{"compound": "LiRbS4Tb2", "space_group": "Cmcm", "method": "r2SCAN", "volume per atom [Å³ per atom]": 24}
{"compound": "NpO6PtSr2", "space_group": "C2/m", "method": "r²SCAN shifted to the HSE06 gap", "refractive index n (λ → ∞)": 2.26, "ε_inf": 5.12, "refractive index at 589 nm": 2.43, "long-wavelength birefringence": 0.208, "optical anisotropy Δn (589 nm)": 0.357, "threshold energy for direct absorption of 1 per micrometer [eV]": 2.63}
{"compound": "Ag2GaInS4", "space_group": "I-4", "method": "r²SCAN with spin–orbit coupling", "remark": "The undoped crystal's own electrons and holes change the coefficient by 10 μV/K or more up to 10¹⁸ per cm³ at 900 K, and the second set's often at heavier doping and lower temperature too. Those values hang on the gap, and on giving electrons and holes the same relaxation time. r2SCAN usually makes a gap too narrow. HSE06 gives these bands a gap of 1.83 eV", "Seebeck tensor component S_aa at 600 K without doping [uV/K]": -756, "Seebeck tensor component S_aa at 900 K without doping [uV/K]": -506, "thermoelectric power of the undoped crystal parallel to the c axis at 600 K [uV/K]": -747, "thermoelectric power of the undoped crystal parallel to the c axis at 900 K [uV/K]": -523}
{"compound": "rock-salt ThC", "space_group": "Fm-3m", "method": "rev-vdW-DF2", "computed band-gap energy [eV]": 0.0, "lab value": "band gap = 0 eV (a metal, no gap)"}